At the DFT (LDA) level, ZnHfN2 in P3m1 shows a Hill-averaged shear modulus GH of 94.97 GPa, a Young's modulus (Voigt–Reuss–Hill average) of 248.2 GPa, an elastic constant C11 of 400.1 GPa, an elastic constant C12 of 141.8 GPa and an elastic constant C13 of 111.6 GPa.
At the DFT (r2SCAN) level, monoclinic YIn2BiTe4 in No. 10 shows a Hill-averaged shear modulus GH of 19.31 GPa, a Young's modulus (Voigt–Reuss–Hill average) of 48.09 GPa, a ν (Hill average) of 0.245, a polycrystalline P-wave velocity of 3.017 km/s, a speed of sound (shear waves, polycrystal) of 1.753 km/s and a θD from the mean sound velocity of 178.2 K.